## AlCa3N3 in P21/c, monoclinic, point defect N_i, in the growth that favours it most
r²SCAN with HSE06 band edges results
remark: further charges may be stable
formation energy ΔEf with the Fermi level at the center of the bandgap: 2.08 eV

## HfBa2Se2S2 in I4/mmm, tetragonal, point defect F_Se, in the growth that favours it most
r²SCAN+rVV10 with HSE06 band edges results
formation energy ΔEf with the Fermi level at the center of the bandgap: -0.28 eV

## CuInTe2 in I-42d, interstitial Cu, in the growth that favours it most
r²SCAN+rVV10 with HSE06 band edges results
formation energy ΔEf with the Fermi level at the center of the bandgap: 1.21 eV

## GaZnAgS3 in Cm, monoclinic, point defect H_i, in the growth that favours it most
r²SCAN with HSE06 band edges results
formation energy ΔEf with the Fermi level at the center of the bandgap: 1.35 eV

## larnite (calcium orthosilicate), point defect H_i, in the growth that favours it most
r²SCAN with HSE06 band edges results
formation energy ΔEf with the Fermi level at the center of the bandgap: 1.44 eV

## Mg3TeSe2 in Cc, monoclinic, point defect V_Te, in the growth that favours it most
r²SCAN+rVV10 with HSE06 band edges results
remark: further charges may be stable
formation energy ΔEf with the Fermi level at the center of the bandgap: 1.71 eV

## ferroelectric orthorhombic hafnium(IV) oxide, point defect Ru_i, in the growth that favours it most
r²SCAN with HSE06 band edges results
remark: further charges may be stable
formation energy ΔEf with the Fermi level at the center of the bandgap: 5.14 eV

## lanthanum diarsenide in P21/c, monoclinic, point defect Sn_As, site 4e at 0.28 0.62 0.45, in the growth that favours it most
r²SCAN+rVV10 with HSE06 band edges results
formation energy ΔEf with the Fermi level at the center of the bandgap: 1.18 eV

## wurtz-kesterite SnZnLi2Se4, point defect H_i, in the growth that favours it most
r²SCAN with HSE06 band edges results
remark: further charges may be stable
formation energy ΔEf with the Fermi level at the center of the bandgap: 1.56 eV

## BeZnSi2N4 in I-4, tetragonal, point defect Zn_Be, in the growth that favours it most
r²SCAN with HSE06 band edges results
remark: further charges may be stable
formation energy ΔEf with the Fermi level at the center of the bandgap: 0.00 eV

## AgYSe2 in P212121, orthorhombic, point defect V_Ag, in the growth that favours it most
r²SCAN with HSE06 band edges results
formation energy ΔEf with the Fermi level at the center of the bandgap: -0.30 eV

## tetragonal arsenic anhydride, point defect Mo_As, site 4a at 0.1 0.1 0, in equilibrium with the phases into which the crystal would decompose
r²SCAN with HSE06 band edges results
formation energy ΔEf with the Fermi level at the center of the bandgap: 0.21 eV

## chalcopyrite CdSiSb2, point defect Pm_Cd, in the growth that favours it most
r²SCAN+rVV10 with HSE06 band edges results
remark: further charges may be stable
formation energy ΔEf with the Fermi level at the center of the bandgap: 2.38 eV

## rock-salt lead monotelluride in Fm-3m, cubic, point defect Te_Pb, in the growth that favours it most
r²SCAN+rVV10 with HSE06 band edges results
remark: further charges may be stable
formation energy ΔEf with the Fermi level at the center of the bandgap: 1.04 eV

## SrTeO4 in Pbcn, N on O's site, site 8d at 0.19 0.46 0.57, in the growth that favours it most
r²SCAN with HSE06 band edges results
formation energy ΔEf with the Fermi level at the center of the bandgap: 4.28 eV

## ScAgBaS3 in Pnma, orthorhombic, point defect Mg_Sc, in the growth that favours it most
r²SCAN with HSE06 band edges results
remark: further charges may be stable
formation energy ΔEf with the Fermi level at the center of the bandgap: 0.06 eV